DFT results

| crystal | space group | case | functional | result | experiment |
|---|---|---|---|---|---|
| LuHf3Be4Ge3Si | P-6m2 | - | r2SCAN, harmonic, at constant volume | harmonic heat capacity at 298 K by r2SCAN 246 J/(mol K) | - |
| Lu3Fe2Co6Ni intermetallic | R-3m | - | PBEsol+DMFT | electronic heat capacity coefficient γ 145.2 mJ/(mol K²) | - |
| SrMg3In intermetallic | P21/m | - | r2SCAN | energy above hull 61 meV/atom; cohesive energy 2.06 eV/atom; states at Fermi level 0.46 per eV per atom; unenhanced Sommerfeld coefficient 5.45 mJ/(mol K²); density 3.20 g/cm³ | - |
| sodium manganese chromium telluride Na3MnCr2Te6 | C2/m | - | r2SCAN+rVV10 | energy above hull 24 meV/atom; cohesive energy 3.17 eV/atom; states at Fermi level 0.38 per eV per atom; unenhanced Sommerfeld coefficient 10.7 mJ/(mol K²); density 5.26 g/cm³; formation energy with spin-orbit coupling -0.722 eV/atom | - |
| calcium iridium arsenide Ca3Ir2As3 | Cmcm | - | r2SCAN | energy above hull 66 meV/atom; cohesive energy 4.57 eV/atom; states at Fermi level 0.46 per eV per atom; unenhanced Sommerfeld coefficient 8.72 mJ/(mol K²); density 7.29 g/cm³; formation energy with spin-orbit coupling -0.927 eV/atom | - |
| FeNi5 intermetallic | Cmmm | - | r2SCAN | energy above hull 3 meV/atom; cohesive energy 4.74 eV/atom; states at Fermi level 0.61 per eV per atom; unenhanced Sommerfeld coefficient 8.70 mJ/(mol K²); density 9.01 g/cm³ | - |
| titanium cobalt boride Ti2Co21B6 | Fm-3m | - | r2SCAN | energy above hull 50 meV/atom; cohesive energy 5.25 eV/atom; states at Fermi level 0.79 per eV per atom; unenhanced Sommerfeld coefficient 53.9 mJ/(mol K²); density 8.22 g/cm³ | - |
| cesium potassium gallium antimonide Cs6K3GaSb4 | P63/mmc | - | r2SCAN+rVV10 | isochoric heat capacity (50 K) 239 J/(mol K); isochoric heat capacity (100 K) 311 J/(mol K); isochoric heat capacity (200 K) 339 J/(mol K); isochoric heat capacity (298 K) 344 J/(mol K); isochoric heat capacity (600 K) 349 J/(mol K); isochoric heat capacity (1000 K) 349 J/(mol K) | - |
| Y2MnFeGe2C | Cm | - | r2SCAN | energy above hull 15 meV/atom; cohesive energy 5.11 eV/atom; states at Fermi level 0.41 per eV per atom; unenhanced Sommerfeld coefficient 6.72 mJ/(mol K²); density 6.26 g/cm³ | - |
| YScAgAu intermetallic | P4mm | - | r2SCAN | energy above hull 35 meV/atom; cohesive energy 4.20 eV/atom; states at Fermi level 0.62 per eV per atom; unenhanced Sommerfeld coefficient 5.88 mJ/(mol K²); density 8.48 g/cm³; formation energy with spin-orbit coupling -0.611 eV/atom | - |
| YRh4Bi | F-43m | - | r2SCAN | energy above hull 76 meV/atom; cohesive energy 5.08 eV/atom; states at Fermi level 0.48 per eV per atom; unenhanced Sommerfeld coefficient 6.84 mJ/(mol K²); density 11.18 g/cm³; formation energy with spin-orbit coupling -0.347 eV/atom | - |
| scandium magnesium oxide Sc3MgO | Pm-3m | element: Sc | a learned potential, harmonic, at constant volume, without any electrons' part, on a structure that the potential relaxed and DFT didn't | harmonic heat capacity at 298 K by a learned potential 110.5 J/(mol K) | - |
| Hf5ZrFeAs2 | Amm2 | - | PBEsol+DMFT | electronic heat capacity coefficient γ 21.429 mJ/(mol K²) | - |
| MnAu2 intermetallic | I4/mmm | - | r2SCAN | isochoric heat capacity (50 K) 36.0 J/(mol K); isochoric heat capacity (100 K) 58.8 J/(mol K); isochoric heat capacity (200 K) 69.9 J/(mol K); isochoric heat capacity (298 K) 72.6 J/(mol K); isochoric heat capacity (600 K) 74.4 J/(mol K); isochoric heat capacity (1000 K) 74.7 J/(mol K) | - |
| Sc5Ni4Ge4Si2 | Immm | - | r2SCAN | energy above hull 49 meV/atom; cohesive energy 5.06 eV/atom; states at Fermi level 0.32 per eV per atom; unenhanced Sommerfeld coefficient 11.4 mJ/(mol K²); density 5.63 g/cm³ | - |
| Mg4Al3 intermetallic | P6/mmm | - | r2SCAN | energy above hull 39 meV/atom; cohesive energy 2.50 eV/atom; states at Fermi level 0.43 per eV per atom; unenhanced Sommerfeld coefficient 7.14 mJ/(mol K²); density 2.13 g/cm³ | Mg4Al3 (phase not stated): density 2.15 g/cm³ |